Calculated properties

M-NdTaO4 / HSE06 (remark: 4f levels left out) / theoretical band gap 5.69 eV
CdZn2S2Se in I-4m2, No. 119, 3 GPa / HSEsol / theoretical band gap 2.42 eV
MgPdTeO6 in P-31c, No. 163 / DD-RSH-CAM with spin-orbit coupling / theoretical band gap 4.77 eV
NiAuF6 in C2/c / HSE06 / theoretical band gap 2.01 eV
hexagonal LaBr3 / rVV10 / theoretical band gap 2.98 eV [experiment: band gap = 5.3 eV]
Ba5Nb2O9 in P63/mmc, No. 194 / HSE06 / theoretical band gap 0.64 eV
LuNi4Sn in F-43m / optB88-vdW / theoretical band gap 0.00 eV
In2Ga5As5Sb2 in R3m, No. 160, 2 GPa / r2SCAN / theoretical band gap 0.00 eV
Fr2CuInCl6 in Fm-3m, No. 225 / HSE06 / theoretical band gap 1.23 eV
Y6CAs2S3 in C2/m, No. 12 / vdW-DF-C09 / theoretical band gap 0.00 eV
Na4Tl3InO8 in R-3m, No. 166 / HSE06 / theoretical band gap 2.10 eV
Y2InCu3 in P4mm, No. 99, at the lattice parameters of Y2AgCu3 / HSE06 / theoretical band gap 0.00 eV
YMgRhPd in F-43m, No. 216 / r2SCAN / theoretical band gap 0.00 eV
Bi4Ta6Nb14O13 in P4/mmm / r2SCAN / theoretical band gap 0.00 eV
BaAg2VSeS3 in P1, No. 1 / HSE06 / theoretical band gap 0.38 eV
VFeGa in I4mm, No. 107 / HSE03 / theoretical band gap 0.00 eV
Mg2Cd4Se5S in P1, No. 1 / LDA / theoretical band gap 0.98 eV
La2GaSn in P21/m, No. 11 / r2SCAN / theoretical band gap 0.00 eV
HfTi4Mn in P-1, No. 2 / HSE06 / theoretical band gap 0.00 eV
pyrite-type SnO2 in Pa-3, No. 205, +0.75% [110]/[001] shear strain / r2SCAN / theoretical band gap 1.58 eV [experiment: unstrained SnO2 (phase not stated): band gap = 3.5 eV (before swift heavy ion irradiation)]
Mn5Co6Si in Immm, No. 71 / HSE06 / theoretical band gap 0.00 eV
ZnGaTe2I in Cm, No. 8 / HSE06 / theoretical band gap 2.06 eV
beta-MoB / r2SCAN+SOC / theoretical band gap 0.00 eV [experiment: band gap = 0 eV (β, metallic, no gap)]
CrTe3 in P21/m, No. 11 / HSE06 / theoretical band gap 0.00 eV [experiment: CrTe3 (P21/c): band gap = 0.9 eV (monolayer, film, approximate, MBE-grown)]